DFT results

formula & symmetry & case & measured & method & result \\
\hline
Br$_{2}$F$_{6}$K$_{3}$Os & C2/m & - & - & DFT-HSE06 & computed bandgap 2.08 eV \\
Na2Mo2O7 & Cmce & - & - & DFT-r2SCAN & splitting of the top two valence bands 0.00 eV \\
divanadium pentoxide & P-1 & under uniaxial strain of +1% in the [100] direction & unstrained V2O5 (Pmmn): band gap 2.23 eV & HSE06+D3(BJ) & computed bandgap 3.58 eV \\
RbF·H$_{2}$O & Pnma & - & - & DFT-r2SCAN & max. phonon frequency 3353 1/cm; highest zone-centre LO frequency 3339 1/cm; first moment of the normalized phonon density of states 810 1/cm; Debye temperature Θ$_{D}$ based on the mean phonon frequency ⟨ω⟩ 1554 K; largest frequency gap in the phonon band structure 1486 1/cm; zero-point energy correction 150.6 meV/atom \\